DFT results

trigonal Ga4P2AsSb (P3m1, #156), +2% strain along [1-100], no Poisson relaxation | SG4 | frequency of the lowest Γ-point optical mode (negative values denote imaginary frequencies): 39.09 cm^-1
Ba2SnSbO6 (Fm-3m) | r2SCAN meta-GGA | imaginary part of the interband dielectric function at 0.5 eV: 0.03 | imaginary part of the interband dielectric function at 0.75 eV: 2.6 | imaginary part of the interband dielectric function at 1 eV: 1.7 | imaginary part of the interband dielectric function at 1.25 eV: 1.1 | imaginary part of the interband dielectric function at 1.5 eV: 0.76 | imaginary part of the interband dielectric function at 2 eV: 0.45
monoclinic SrCdZnO3 (strontium cadmium zinc oxide) (P21/m, #11) | r2SCAN meta-GGA | V_zz(Zn): 4.91 ×10²¹ V/m² | asymmetry parameter of the electric field gradient at Zn: 0.07 | modulus of the zinc nuclear quadrupole coupling e²Qq/h: 14.5 MHz | highest-frequency Zn NQR line: 4.34 MHz
tetragonal LaNiRh2B (lanthanum nickel rhodium boride) (P4/mmm, #123) | r2SCAN meta-GGA | lightness in the CIE L*a*b* color space: 79 | CIE a*: 0.00 | CIE b*: 7 | CIELAB chroma C*: 7